Simulation summary

Crystal, Space group, Theory, Remark, Result
Fe4Mn3, No. 12, LDA, another spin order may be lower, net moment 10.11 μB per formula unit
Nb4MnSi, P4/mcc, r²SCAN, -, net moment 0.00 μB per formula unit
GaIrFe2, No. 225, PBEsol, another spin order may be lower, magnetic moment 5.10 μB per formula unit
LaNiTeO6, C2, r2SCAN+U, -, magnetic moment 1.00 μB/formula unit
B2 MnNi, -, AM05+SOC, -, total spin moment 4.30 μB/formula unit
OsSrBaLiO6, No. 216, r²SCAN, -, net magnetic moment 1.0 μB/formula unit
WZrHf2N6, No. 25, r²SCAN, -, total spin moment 0.00 μB per formula unit
BiSrNaF6, No. 147, r²SCAN, -, net moment 0.00 μB per formula unit
Zr2GeTe, No. 160, r²SCAN, -, net moment per formula unit 0.00 μB
mawsonite SnFe2Cu6S8, -, r²SCAN, not the ground state, net moment 7.32 μB/formula unit
Ni5CoPtMn, No. 47, LDA, another spin order may be lower, magnetic moment per formula unit 7.39 μB
chromic chloride, No. 221, PBEsol+SOC, not the ground state, total spin moment 3.00 μB per formula unit
ScZn2SbO6, No. 146, r²SCAN, -, magnetic moment 0.00 μB/formula unit
Sb3AsTe6, R3m, r2SCAN+rVV10, -, total magnetic moment per formula unit 0.00 μB
dysprosium stannate, No. 227, r2SCAN0, 4f moments left out, net magnetic moment 0.00 μB per formula unit
Co4Ni5Cu, Cm, r²SCAN, another spin order may be lower, magnetic moment 10.99 μB/formula unit
ZnPtZr2, No. 225, r²SCAN, -, net magnetic moment 0.00 μB per formula unit
diiron silicide, No. 139, PBEsol, another spin order may be lower, total magnetic moment 2.27 μB/formula unit
PdCaO3, No. 62, r²SCAN, -, total magnetic moment 0.00 μB/formula unit
C4H6Cl2N2OV, P-1, r2SCAN+rVV10, -, magnetic moment 1.00 μB per formula unit
Fe2Mn3NaO8, No. 160, r²SCAN, another spin order may be lower, magnetic moment per formula unit 11.9 μB
AlZn3Au2RhNi2, No. 107, r²SCAN, -, total magnetic moment per formula unit 0.00 μB
CoRu3, No. 187, r²SCAN, -, net magnetic moment 1.58 μB/formula unit
V5Au7, C2/m, PBEsol, another spin order may be lower, net magnetic moment 4.45 μB per formula unit
orthorhombic chromium monoboride, -, HSE06, in its own antiferromagnetic order, total spin moment 0.00 μB per formula unit
Ni2CsF6, No. 227, r²SCAN, -, magnetic moment per formula unit 3.00 μB
stannic selenide, No. 43, r2SCAN+rVV10, -, net magnetic moment per formula unit 0.00 μB
BaPb3Cl4F4, P4mm, HSE06, -, total spin moment per formula unit 0.00 μB
NiFe3Co4, No. 115, r²SCAN, another spin order may be lower, total spin moment 16.25 μB/formula unit
triiron tetraselenide, No. 12, LAK, other calculations of this phase find no net moment, total magnetic moment 4.77 μB per formula unit
Sn7CrO16, No. 148, r2SCANh, the magnetic order is undecided, net magnetic moment 2.00 μB/formula unit
Os8Ga4Sn3Ge6, C2/c, r²SCAN, -, net moment 0.00 μB/formula unit